Calculated properties

## LaAu10Al2 (Fmmm, #69)
r2SCAN results
DOS at the Fermi level (SOC included): 0.36 per eV per atom

## ScIr2Ga4 (R-3m, #166), Ir-193 Mossbauer data
r2SCAN results
isomer shift (IS) at the Ir site relative to Ir metal: 0.41 mm/s

## Hf4InC2Te (P-6m2, #187)
r2SCAN results
main component Vzz of the EFG tensor at Te: 16.6 ×10²¹ V/m²
asymmetry parameter η of the Te EFG tensor: 0.00

## Y2AgCd (P4/mmm, #123)
PBEsol results
calculated Eg: 0.00 eV